Computed values

gallium orthophosphate (GaPO4) [I-4] / MACE-MPA-0 (machine-learned potential) / cell volume V (12 atoms) 192.2 Å³
TaReS2Se2 [P3m1] / r²SCAN+D3(BJ) / cell volume V 118.9 Å³ / number of atoms in the cell 6 / volume per atom 19.82 Å³
Ni12Sc2P7 [P-6] / r²SCAN / cell volume V 246.3 Å³ / number of atoms in the cell 21 / volume per atom 11.73 Å³
Bi3AsS2Te4 [R3m] / r²SCAN+D3(BJ) / cell volume V (hexagonal axes, Z = 3) 893.9 Å³